| formula | symmetry | system | functional | 50% quantile of the κL-weighted phonon frequency distribution for a 100 nm grain size [cm-1] | 90% quantile of the κL-weighted phonon frequency distribution for a 100 nm grain size [cm-1] |
|---|---|---|---|---|---|
| CaBa2B6O12 | R-3c, rhombohedral | evaluated at temperature T = 300 K | r2SCAN meta-GGA | 50 | 129 |
| lanthanum aluminum sulfide (La3AlS6) | Cmc21, orthorhombic | evaluated at temperature T = 300 K | r2SCAN+rVV10 | 46 | 126 |